First-principles data

Within r²SCAN+rVV10, a film of hexagonal InN(11-20) on tetragonal AlGaAs2(100) [zincblende (110)] is found to have a work of separation of 1.57 J/m², a shortest distance across of 1.85 Å and an interface dipole of -0.657 eV.
a film of tetragonal Mo5Ge3(110) on TiSi2(010) (Fddd), lattice match 2 was studied in r²SCAN+rVV10, where its work of separation equals 3.76 J/m², its shortest distance across equals 2.35 Å and its contact potential equals 0.245 eV.
Within r²SCAN+rVV10, a film of cubic BaTe(100) on cubic SrTiO3(100) is found to have a work of separation of 0.596 J/m², a shortest distance across of 2.83 Å and an interface dipole of -0.0145 eV.
Within r²SCAN+rVV10, a film of hexagonal MoTe2(0001) on trigonal CaO2H2(0001) is found to have a work of separation of 0.278 J/m², a shortest distance across of 3.08 Å and an interface dipole of 0.510 eV.